We ran DFT (r2SCAN) on Ba<sub>2</sub>Cu<sub>7</sub>(AsO<sub>4</sub>)<sub>6</sub> in P-1, #2 and found that its nearest neighbours (As–O) is 1.66 Å, its nearest neighbours (Cu–O) is 1.89 Å and its nearest neighbours (Ba–O) is 2.62 Å.